Simulation summary

* tetragonal intermetallic NbNiPd2 [I4/mmm]: DFT (r2SCAN) cell volume V 114.2 Å³, number of formula units Z 2
* trigonal Y3C2Br [P-3m1]: DFT-PBEsol cell volume V (6 atoms) 113.4 Å³
* monoclinic rubidium potassium fluoride (Rb3KF6) [C2/m]: DFT (r2SCAN) cell volume V 455.4 Å³, number of formula units Z 2
* MoCoSi [F-43m]: DFT-PBEsol cell volume V 165.6 Å³, number of atoms in the cell 12, volume per atom 13.80 Å³
* B11 TiAg [P4/nmm]: MACE-MPA-0 (machine-learned potential) cell volume V 70.39 Å³, number of atoms in the cell 4
* orthorhombic NaEuC2O6 [Pmc21]: DFT (r2SCAN) cell volume V (Z = 2) 227.4 Å³, volume per atom 11.37 Å³
* monoclinic rubidium lanthanum bismuth sulfide (Rb2LaBiS4) [P2/m]: PBEsol+D3(BJ) cell volume V (Z = 1) 221.5 Å³
* orthorhombic indium tin selenide (In2SnSe) [Pmn21]: DFT (r2SCAN) cell volume V (8 atoms) 265.6 Å³, volume per atom 33.20 Å³